DFT results

Within DFT (r2SCAN), Ti4Ta2Nb2Mo (P-1) is found to have a bulk modulus B0 of 156 GPa.

Within DFT (r2SCAN), Sr2PdSn6 (P-3m1) is found to have a bulk modulus B0 of 50 GPa.